Computed values

Within r2SCAN, Sc$_{3}$Pt$_{4}$Ge$_{4}$ (Immm) is found to have a cell volume V of 377.3 Å³, a number of formula units Z of 2 and a volume per atom of 17.15 Å³. HfTiNbN$_{3}$ (I4mm) was studied in PBEsol, where its cell volume V (Z = 2) equals 126.3 Å³. Within r2SCAN, ThMnSiO (P4/nmm) is found to have a unit cell volume of 138.1 Å³ and a number of formula units Z of 2. Within PBEsol, NbPt$_{2}$ (I4/mmm) is found to have a unit cell volume (Z = 2) of 95.67 Å³. Within PBEsol, cubic perovskite BaZrO$_{3}$ is found to have a cell volume V (5 atoms) of 73.01 Å³ and a volume per atom of 14.60 Å³. Ga3Al2As3Sb2 (I-4m2) was studied in PBEsol, where its unit cell volume equals 512.8 Å³ and its number of formula units Z equals 2. Within r²SCAN+U, CsK$_{2}$FeF$_{6}$ (F$\bar{4}$3m) is found to have a conventional cell volume (Z = 4) of 710.8 Å³. Within PBEsol, CrAuZn2 (P4/mmm) (remark: not the ground state) is found to have a unit cell volume (4 atoms) of 58.44 Å³.